Calculated properties

crystal  method  remark  result
amorphous (Al<sub>2</sub>O<sub>3</sub>)<sub>0.462</sub>(ZrO<sub>2</sub>)<sub>0.485</sub>(Nb<sub>2</sub>O<sub>5</sub>)<sub>0.053</sub>  r2SCAN+rVV10  a learned potential made the glass  mass density (ρ) 4.220 g cm⁻³; E 139.059 GPa; ⟨CN_cation⟩ 5.348; mean nearest-neighbour bond distance 1.954 Å; formation energy E<sub>f</sub> -3.331 eV atom⁻¹
amorphous Ag<sub>6</sub>Ge<sub>20</sub>Te<sub>74</sub>  r2SCAN+rVV10  a learned potential made the glass  mass density (ρ) 5.825 g cm⁻³; E 23.369 GPa; ⟨CN⟩ 2.867; mean nearest-neighbour bond distance 2.782 Å; formation energy E<sub>f</sub> 0.075 eV atom⁻¹